Crystal & Space group & Case & Theory & Remark & Result \\
\hline
HfTe3 & P21/m & - & r2SCAN & - & phonon-limited resistivity at 300 K 120.0 μΩ cm \\
orthorhombic GaMgF5 & C2221 & Mg_i center, Δμ at the growth limit of lowest defect ΔHf & r2SCAN with HSE06 band edges & further charges may be stable & formation energy with Fermi level at valence band top (charge +2) -9.67 eV; formation energy with Fermi level at valence band top (charge +1) -4.05 eV \\
CoNiPd6Si4 & P-62m & double counting: fixed, bands: pbesol, kelvin: 600 & PBEsol+DMFT at 600 K with a fixed double counting & - & magnetic ions' share of the states at the poorer edge of the gap by DMFT, taken as 0 if there is no gap or a wide band sets it 0.00 % \\
hexagonal ordered Zr0.5Ti0.5Al3 & P-6m2 & - & PET-OMat-S (machine-learned potential) & - & lowest optical phonon at the zone centre (negative if imaginary) 97.84 cm⁻¹ \\
tetragonal Au4Mg2Sr & I4/mmm & - & r2SCAN & - & nearest neighbours (Au–Au) 2.81 Å; nearest neighbours (Mg–Mg) 2.83 Å; nearest neighbours (Sr–Au) 3.05 Å \\
monoclinic AgSnO5As & C2/c & Ag_Sn center, in equilibrium with the host's decomposition products & r2SCAN with HSE06 band edges & - & formation energy with Fermi level at valence band top (charge -2) 5.66 eV \\
tetragonal MgCu2SbS4 & I-42m & - & r2SCAN & - & interband ε2 (0.5 eV) 0.82; interband ε2 (0.75 eV) 4.4; interband ε2 (1 eV) 6.2; interband ε2 (1.25 eV) 3.9; interband ε2 (1.5 eV) 3.9; interband ε2 (2 eV) 2.9 \\
monoclinic Ag5NaF8 & C2 & - & r2SCAN & - & net moment 0.00 μB/atom \\
Cd3PdGa3Sn2 & P-62m & - & r2SCAN & - & energy of formation -0.02 eV/atom \\
orthorhombic Zn10Pd9 & Immm & (110) surface plane & r2SCAN & - & work function 4.72 eV \\
orthorhombic Pt5PdMg4 & Pmmm & - & r2SCAN & - & elastic constant (C44) 81.7 GPa; elastic constant (C55) 53.0 GPa; elastic constant (C66) 85.8 GPa \\
RbPdUS3 & Cmcm & - & r2SCAN+rVV10 & - & electron mass (along a) 2.8 m_e; electron mass (along b) 24 m_e; electron mass (along c) 27 m_e \\
A15 Nb3Te & - & - & r2SCAN-L & - & density of states within about 0.2 eV of the Fermi level 0.566 states/eV per atom \\
orthorhombic IrY2B10 & Pbam & - & r2SCAN & - & shear modulus 117 GPa; Young's modulus 293 GPa; Poisson ratio 0.25; density 5.94 g/cm³; hydrostatic bulk modulus 199 GPa; universal anisotropy index 1.5 \\
monoclinic HgZnMgO3 & P2/m & ε_[001] = -1%, uniaxial & PBEsol & - & lowest optical phonon at the zone centre (negative if imaginary) 64.33 cm⁻¹ \\
tetragonal Au2Mg3Ge & P4/mmm & - & r2SCAN & - & width of hyperbolic range 0.00 eV; mean interband ε2 from 800 to 2500 nm 38 \\